Simulation summary

CsAuSe<sub>2</sub> in P4/mbm; DFT (r2SCAN); volume of the unit cell (Z = 2) 263.8 Å³; volume per atom 32.98 Å³
CdPd2F6 in P-1; DFT (r2SCAN); volume of the unit cell 279.9 Å³; number of atoms in the cell 18